Calculated properties

RPBE run on δ-Pd2Al3 (space group P-3m1) (remark: on (01−11)) finished: E_pzc from RPBE = -0.61 V, double-layer capacitance (RPBE) = 34.1 μF/cm²